First-principles data

Calculations on CaAg(010) [Cmcm] deposited on La₂O₃(01-11) [P-3m1] with r2SCAN+rVV10 yield a shortest distance across of 2.27 Å and an interface dipole of 1.11 eV.
With r2SCAN+rVV10, we obtain for I4/mcm Nb5Si3(110) on Fm-3m BaTe(100), fit 2 a shortest distance across of 2.85 Å and an interface dipole of 1.46 eV.
With r2SCAN+rVV10, we obtain for Sc₂C(01-11) [P-3m1] deposited on Sr₃SiO₅(101) [P4/ncc] a shortest distance across of 1.94 Å and an interface dipole of 1.88 eV.
With r2SCAN+rVV10, we obtain for Fm-3m Pb(110) on Cmc21 HfGeTe4(010) a shortest distance across of 3.07 Å and an interface dipole of -0.655 eV.